First-principles data

We ran PET-OMAD-S (machine-learned potential) on W3MoO12 in I4mm and found that its volume of the conventional unit cell (32 atoms) is 445.5 Å³ and its volume per atom is 13.92 Å³.
When B2LuMn2Tc in No. 65 is calculated with r2SCAN meta-GGA, the conventional cell volume (12 atoms) is 153.0 Å³.
When AgCo3 in No. 221 is calculated with EAM (force field), the cell volume V is 51.56 Å³, the number of formula units Z is 1 and the volume per atom is 12.89 Å³.
We ran r2SCAN meta-GGA on Ag2BaSe4Sn in No. 121 and found that its unit cell volume is 454.1 Å³ and its number of formula units Z is 2.
When NaCeZrS4 in Imma is calculated with r2SCAN+rVV10, the unit cell volume is 728.8 Å³, the number of formula units Z is 4 and the volume per atom is 26.03 Å³.
We ran r2SCAN meta-GGA on Ba2Pd3Sn in R-3m and found that its volume of the unit cell (hexagonal axes) is 428.9 Å³ and its number of atoms in the cell is 18.
When CeAl2Ge2 in P-3m1 is calculated with r2SCAN+rVV10, the volume of the unit cell (5 atoms) is 108.9 Å³.
When ClCuP in No. 63 is calculated with r2SCAN+rVV10, the unit cell volume is 229.8 Å³ and the number of atoms in the cell is 12.
When Te in C2 is calculated with rVV10, the unit cell volume (6 atoms) is 213.3 Å³.
When Al2Ir in No. 225 is calculated with MS2, the conventional cell volume is 199.8 Å³ and the number of atoms in the cell is 12.
When M-fergusonite NbO4Sm is calculated with r2SCAN meta-GGA, the cell volume V (Z = 4) is 310.6 Å³.
When cubic O7V2Zr in No. 205 is calculated with r2SCAN meta-GGA, the cell volume is 708.4 Å³ and the number of atoms in the cell is 40.
When Co3Zn in No. 44 is calculated with MACE-MPA-0 (machine-learned potential), the conventional cell volume (Z = 2) is 92.86 Å³.
We ran CHGNet 0.3.0 (machine-learned potential) on Li2MgMn3O8 in No. 166 and found that its unit-cell volume (hexagonal axes, Z = 3) is 434.6 Å³ and its volume per atom is 10.35 Å³.
When Al6Be2CsO18ScV2 in No. 166 is calculated with r2SCAN meta-GGA, the volume of the unit cell (hexagonal axes) is 1056 Å³ and the number of atoms in the cell is 90.
When Cd3Ta in No. 221 is calculated with r2SCAN meta-GGA, the volume of the unit cell (4 atoms) is 77.48 Å³.